DFT results

Task: estimate the BSE on r2SCAN result for Be₂PN₃ in #36.
Answer: linear dichroism of the P K edge 0.86 Mb and depth of the P K edge's first peak under the conduction band by the Bethe-Salpeter equation 1.6 eV